In<sub>3</sub>PAs<sub>2</sub> [No. 20] / GFN1-xTB (tight binding) / unit cell volume: 660.3 Å³ / number of formula units Z: 4 / volume per atom: 27.51 Å³
Ba2LaCu2TlO7 [Pmm2] / MACE-MPA-0 (machine-learned potential) / unit-cell volume: 200.7 Å³ / number of formula units Z: 1 / volume per atom: 15.44 Å³
PdY [No. 63] / optB88-vdW / unit cell volume (Z = 4): 178.7 Å³
WVCN [No. 160] / PET-OMAD-S (machine-learned potential) / volume of the unit cell (hexagonal axes, 12 atoms): 114.2 Å³
Ca<sub>3</sub>C<sub>24</sub>F<sub>2</sub> [No. 191] / r2SCAN+rVV10 / volume of the conventional unit cell (Z = 1): 308.6 Å³
TiS<sub>2</sub> [No. 166] / r2SCAN+rVV10 / volume of the conventional unit cell (hexagonal axes): 179.5 Å³ / number of formula units Z: 3
Mg2Al3InO8 [Cm] / optPBE-vdW / unit-cell volume (28 atoms): 268.8 Å³
AlIn<sub>2</sub>As<sub>2</sub>Sb [No. 44] / SevenNet-l3i5 (machine-learned potential) / conventional cell volume (12 atoms): 357.5 Å³
HfMg<sub>4</sub> [No. 139] / DFT-r2SCAN / unit cell volume (10 atoms): 219.7 Å³ / volume per atom: 21.97 Å³
BiZnSrH [No. 156] / DFT-HSE06 / unit cell volume: 90.56 Å³ / number of formula units Z: 1
GaScN<sub>2</sub> [No. 156] / DFT-r2SCAN / unit cell volume: 46.80 Å³ / number of atoms in the cell: 4
Ga<sub>4</sub>Ag<sub>4</sub>Hf<sub>3</sub> [No. 71] / DFT-r2SCAN / conventional cell volume (Z = 2): 391.6 Å³ / volume per atom: 17.80 Å³